{"formula": "Cr3N2", "sg": "I4/mmm", "xc": "r2SCAN", "field gradient Vzz (N) [×10²¹ V/m²]": -0.14, "field gradient's asymmetry (N)": 0.00, "quadrupole coupling size (N) [MHz]": 0.068, "highest NQR line (N) [MHz]": 0.051}
{"formula": "tetragonal Tl2CuNiF6", "sg": "P4/mmm", "xc": "r2SCAN+U", "field gradient Vzz (Tl) [×10²¹ V/m²]": 2.80, "field gradient's asymmetry (Tl)": 0.00, "field gradient Vzz (Cu) [×10²¹ V/m²]": -30.1, "field gradient's asymmetry (Cu)": 0.00, "quadrupole coupling size (Cu) [MHz]": 160, "highest NQR line (Cu) [MHz]": 80.0}
{"formula": "rhombohedral Li2CaHgCl6", "sg": "R3", "xc": "r2SCAN", "field gradient Vzz (Ca) [×10²¹ V/m²]": 0.69, "field gradient's asymmetry (Ca)": 0.00, "quadrupole coupling size (Ca) [MHz]": 0.682, "highest NQR line (Ca) [MHz]": 0.146}
{"formula": "Mg6RhIn2", "sg": "P-62m", "xc": "r2SCAN", "field gradient Vzz (Rh) [×10²¹ V/m²]": 1.18, "field gradient's asymmetry (Rh)": 0.00, "field gradient Vzz (In) [×10²¹ V/m²]": 11.0, "field gradient's asymmetry (In)": 0.00, "quadrupole coupling size (In) [MHz]": 205, "highest NQR line (In) [MHz]": 34.1}